{"formula": "Te5Se", "sg": "P1", "xc": "PBEsol", "volume of the unit cell [Å³]": 183.5, "number of atoms in the cell": 6}
{"formula": "delafossite copper(I) aluminate", "sg": "R-3m", "xc": "PET-MAD-S 1.6 (machine-learned potential)", "unit cell volume (hexagonal axes, Z = 3) [Å³]": 119.1, "volume per atom [Å³]": 9.922}
{"formula": "NaBiS2", "sg": "R-3m", "xc": "r²SCAN+rVV10", "unit-cell volume (hexagonal axes, Z = 3) [Å³]": 281.8}
{"formula": "double perovskite Ba2ScNbO6", "sg": "Fm-3m", "xc": "MACE-MPA-0+D3(BJ) (machine-learned potential)", "unit cell volume [Å³]": 566.7, "number of atoms in the cell": 40}
{"formula": "beta-lithium gallium oxide", "xc": "PBE+D3", "cell volume [Å³]": 173.0, "number of formula units Z": 4}
{"formula": "rocksalt germanium(II) sulfide", "sg": "Fm-3m", "xc": "PBE", "cell volume V [Å³]": 160.3, "number of formula units Z": 4, "volume per atom [Å³]": 20.04}
{"formula": "Cs3RbF8", "sg": "Immm", "xc": "r2SCAN", "cell volume V (24 atoms) [Å³]": 493.2}
{"formula": "CaPdAg4", "sg": "F-43m", "xc": "OFR2", "volume of the conventional unit cell (Z = 4) [Å³]": 448.9, "volume per atom [Å³]": 18.70}
{"formula": "Cd4SeSPo2", "sg": "I-4", "xc": "PBEsol", "conventional cell volume (16 atoms) [Å³]": 501.8}
{"formula": "Ba4CuAu3", "sg": "P-6m2", "xc": "r2SCAN", "cell volume V [Å³]": 321.4, "number of atoms in the cell": 8}
{"formula": "Zr4GeC2S", "sg": "P-6m2", "xc": "r2SCAN", "volume of the unit cell [Å³]": 128.5, "number of formula units Z": 1}
{"formula": "MgScPtAg", "sg": "F-43m", "xc": "r2SCAN", "cell volume [Å³]": 281.4, "number of atoms in the cell": 16}
{"formula": "Y2Zn4AlGa3", "sg": "C222", "xc": "r²SCAN+SOC", "cell volume V (20 atoms) [Å³]": 358.7, "volume per atom [Å³]": 17.93}
{"formula": "cubic niobium mononitride", "xc": "PBE", "volume of the unit cell (Z = 4) [Å³]": 86.27}
{"formula": "Pt8Cu", "sg": "I4/mmm", "xc": "HSE06", "cell volume V [Å³]": 266.3, "number of atoms in the cell": 18, "volume per atom [Å³]": 14.80}
{"formula": "Lu3GeN3O2", "sg": "Fmm2", "xc": "PBEsol", "cell volume [Å³]": 848.1, "number of formula units Z": 8}
{"formula": "zinc-blende GaAs", "sg": "F-43m", "xc": "r2SCAN", "cell volume (8 atoms) [Å³]": 181.9}
{"formula": "B4P3N", "sg": "Imm2", "xc": "LDA", "unit cell volume (16 atoms) [Å³]": 224.6, "volume per atom [Å³]": 14.04}
{"formula": "Mg3NiTi4O12", "sg": "R-3", "xc": "r2SCAN", "unit cell volume (hexagonal axes, 120 atoms) [Å³]": 1220}
{"formula": "face-centered cubic gold", "xc": "SCAN", "volume of the unit cell (4 atoms) [Å³]": 68.34}
{"formula": "EuCdGeSe4", "sg": "Ama2", "xc": "r²SCAN+rVV10", "unit-cell volume [Å³]": 749.6, "number of formula units Z": 4, "volume per atom [Å³]": 26.77}
{"formula": "Nb2FeCo3", "sg": "P6_3/mmc", "xc": "r2SCAN", "volume of the unit cell (12 atoms) [Å³]": 157.6, "volume per atom [Å³]": 13.13}
{"formula": "Sc3Te2Se2", "sg": "C2/m", "xc": "r2SCAN", "volume of the unit cell (Z = 2) [Å³]": 356.4, "volume per atom [Å³]": 25.46}
{"formula": "Nb2Ni3P4", "sg": "P2/m", "xc": "r²SCAN+rVV10", "cell volume V (Z = 2) [Å³]": 258.3}
{"formula": "Ga7BAs8", "sg": "Pm", "xc": "MACE-MPA-0 (machine-learned potential)", "cell volume [Å³]": 359.2, "number of formula units Z": 1, "volume per atom [Å³]": 22.45}
{"formula": "AgBiOS", "sg": "P4/nmm", "xc": "r²SCAN+rVV10", "volume of the conventional unit cell [Å³]": 140.5, "number of atoms in the cell": 8}
{"formula": "Y5TaWO12", "sg": "C2", "xc": "r2SCAN", "unit-cell volume [Å³]": 506.9, "number of atoms in the cell": 38, "volume per atom [Å³]": 13.34}
{"formula": "Gd2ScGaO6", "sg": "P2_1/c", "xc": "HSE06", "unit cell volume (Z = 2) [Å³]": 236.8, "volume per atom [Å³]": 11.84}
{"formula": "K3SmGa3B12S12I", "sg": "P6_322", "xc": "r²SCAN-L", "volume of the unit cell (Z = 2) [Å³]": 1343}
{"formula": "W3Pd3Si2Ge", "sg": "P-6", "xc": "PET-OMat-S (machine-learned potential)", "unit cell volume [Å³]": 133.9, "number of formula units Z": 1, "volume per atom [Å³]": 14.87}
{"formula": "Rb3SiTe3", "sg": "C2/m", "xc": "SevenNet-0 (machine-learned potential)", "volume of the unit cell (Z = 4) [Å³]": 1207}
{"formula": "Mn3IrCu4", "sg": "R-3m", "xc": "r2SCAN", "cell volume V (hexagonal axes, Z = 3) [Å³]": 309.6, "volume per atom [Å³]": 12.90}